Ca4MgAu (F-43m)
functional: r2SCAN meta-GGA
conventional cell volume (Z = 16): 3133 Å³

SnSi (F-43m)
functional: PET-MAD-S 1.6 (machine-learned potential)
conventional cell volume: 219.1 Å³
number of formula units Z: 4
volume per atom: 27.39 Å³

POCl (P4/nmm)
functional: BLYP+D3
conventional cell volume: 94.39 Å³
number of formula units Z: 2

Sn3W4S11 (P-3)
functional: r2SCAN+rVV10
conventional cell volume: 794.5 Å³
number of atoms in the cell: 36